## GeP7 (P21/c)
HSE06 + spin-orbit coupling results
undoped thermopower at 600 K with ∇T along the direction of best electrical conduction: 401 uV/K
undoped thermopower at 900 K with ∇T along the direction of best electrical conduction: 379 uV/K
intrinsic Seebeck coefficient along the second most conductive axis at 600 K: 45 uV/K
intrinsic Seebeck coefficient along the second most conductive axis at 900 K: -23 uV/K
thermopower S at 600 K (undoped, direction of third-highest electrical conductivity): -322 uV/K
thermopower S at 900 K (undoped, direction of third-highest electrical conductivity): -200 uV/K

## Ti4S3Se3Te2 (P3m1)
rVV10 results
lowest ω_opt(Γ) (< 0 if imaginary): 13.47 cm^-1

## ordered CdTe0.2S0.8 (I-4m2), V_Te center
DD-RSH-CAM results
E(+2/0) - E_VBM: 1.05 eV
E_CBM - E(+2/0): 0.72 eV

## PbNd4Te3 (I4/mmm)
r²SCAN+rVV10 results
compression modulus: 61 GPa

## KFeHfS3 (P21/m)
DFT (r2SCAN) results
volume per atom: 22.2 Å3/atom

## MoMn2Si (Fm-3m)
r²SCAN+rVV10 results
remark: doubtful: it includes the strain energy of another functional's geometry
formation energy from the elements: -0.17 eV atom⁻¹

## beta-PdBi2
r²SCAN+rVV10 results
imaginary dielectric function ε_2 (interband only) at 3 eV: 14
imaginary dielectric function ε_2 (interband only) at 5 eV: 9.6

## NaAg2 (Fd-3m)
DFT (r2SCAN) results
average net Bader charge per Na atom: 0.79 e
average net Bader charge per Ag atom: -0.39 e

## Ti2NiRh2 (Cmc21)
DFT (r2SCAN) results
400–700 nm absorption cross section per volume of a sphere in water in the small-particle limit: 8.9 μm²/μm³
700–1350 nm absorption cross section per volume of a sphere in water in the small-particle limit: 3.4 μm²/μm³

## Nb3Rh (Pm-3n)
DFT (LDA) results
formation energy from the elements: -0.28 eV atom⁻¹

## melt-quenched amorphous La0.43Ga0.37Nb0.2O1.7
r²SCAN+rVV10 results
remark: a learned potential made the glass
specific mass: 5.57 g/cm3

## LaAs2P3 (P21/m)
HSE06 + spin-orbit coupling results
thermopower S at room temperature (undoped, direction of third-highest electrical conductivity): -84 uV/K
thermopower S at 600 K (undoped, direction of third-highest electrical conductivity): -104 uV/K
thermopower S at 900 K (undoped, direction of third-highest electrical conductivity): -115 uV/K

## Hg2As3Br (C2/c), at 300 K
r²SCAN+rVV10 results
median group velocity of heat-carrying phonons along the direction of lowest thermal conductivity: 0.93 km s⁻¹
median relaxation time of heat-carrying phonons along the lowest-κ direction: 18 ps

## TlHP2O6 (P-1)
r²SCAN shifted to the HSE06 gap results
index of refraction at 4° to the a-axis for a wavelength of 589 nm: 1.65
refractive index (589 nm, 31° from c): 1.65
index of refraction at 589 nm along a principal axis tilted 41° from b: 1.72

## ScAuAl (P-62c), -0.8% biaxial strain in the (10-10) plane
DFT (PBEsol) results
remark: doubtful: the k-mesh, or the interpolation on it, may be too coarse
strain energy E_s: 1.403 meV/atom

## C12H8CdI2N2 (C2/c)
r²SCAN+rVV10 results
stiffness coefficient c11: 17.2 GPa
stiffness coefficient c12: 5.0 GPa
stiffness coefficient c13: 11.0 GPa
stiffness coefficient c22: 42.2 GPa
stiffness coefficient c23: 8.8 GPa
stiffness coefficient c33: 20.5 GPa